Simulation summary

| crystal | space group | system | functional | remark | result | observed |
|---|---|---|---|---|---|---|
| Ti3RuAg4 | P4/mmm | - | AM05 | doubtful: it includes the strain energy of another functional's geometry | formation energy per atom -0.1 eV/atom | - |
| β-CdP2 | P43212 | on the r2SCAN structure | r2SCAN with independent particles and G0W0's gap | - | electronic dielectric constant 8.32 | CdP2 (tetragonal): electronic permittivity = 8.1 (single crystal, in the basal plane, 300 K, infrared reflectivity oscillator fit) |
| CoAl2 | Cmcm | - | HSE12s | - | lowest zone-centre optic mode frequency (negative when imaginary) 170.4 cm^-1 | - |
| ScHfZr14 | Amm2 | - | r²SCAN | - | calculated band gap with SOC 0.00 eV | - |
| Sr2Cu2Ga | Immm | - | r²SCAN | - | CIELAB lightness L* 83; a* (CIELAB colour) -3; colour coordinate b* 9; chroma (C*ab) 9 | - |
| SrZnB2O5 | C2 | - | r²SCAN | - | net spin moment 0.0 Bohr magnetons per atom | - |
| Tl3OAt | P63/mmc | - | r2SCAN+rVV10 | - | At-site Vzz -30.1 ×10²¹ V/m²; asymmetry parameter η of the At EFG tensor 0.00 | - |
| Rb2MnI6 | Fm-3m | - | MS1 | - | volume per atom 43 A^3/atom | - |